First-principles data

Within HSE06 hybrid DFT, Cl6SnSr2 (P-62m) is found to have a calculated Eg^dir of 4.72 eV.

Within HSE06 hybrid DFT, AlBe2CuTe4 (I-4) is found to have a calculated Eg^dir of 2.38 eV and a calculated fundamental gap including spin–orbit effects of 2.12 eV.

Tl4SnS3 (Cc) was studied in HSE06 hybrid DFT, where its calculated Eg^dir equals 1.52 eV.

CaBr4 (R-3m) was studied in HSE06 hybrid DFT, where its calculated Eg^dir equals 2.80 eV.

Within HSE06 hybrid DFT, S2SbTl (R3) is found to have a calculated Eg^dir of 1.35 eV. In the lab, S2SbTl (P-1) shows a smallest direct gap of 1.69 eV (300 K, reflectivity).

Within HSE06 hybrid DFT, F4MgNa2 (Cmmm) is found to have a calculated Eg^dir of 8.87 eV.

KSeO2F (Pnma) was studied in HSE06 hybrid DFT, where its calculated Eg^dir equals 4.90 eV.

Within HSE06 hybrid DFT, CaIr2P2 (P3_221) is found to have a calculated Eg^dir of 0.73 eV.

Within r2SCAN meta-GGA, Cs2FeGeSe4 (C2) is found to have a calculated Eg^dir of 0.64 eV.

chalcopyrite GaLiTe2 was studied in HSE06 hybrid DFT, where its calculated Eg^dir equals 2.57 eV. Measurements on it find a band gap of 2.31 eV (chalcopyrite).

Within r2SCAN+U, F3V (Cmcm) is found to have a calculated Eg^dir of 1.33 eV.

Cs3La3Sb4 (I-43d) was studied in HSE06 hybrid DFT, where its calculated Eg^dir equals 1.39 eV.

Al2KNaTe4 (I422) was studied in HSE06 hybrid DFT, where its calculated Eg^dir equals 2.29 eV.

Br6Cs2InSc (Fm-3m) was studied in HSE06 hybrid DFT, where its calculated Eg^dir equals 3.02 eV.

Within HSE06 hybrid DFT, KLi2S4Ta (Ama2) is found to have a calculated Eg^dir of 3.68 eV.

Mn4Ni3O8 (R-3m) was studied in r2SCAN+U, where its calculated Eg^dir equals 1.38 eV.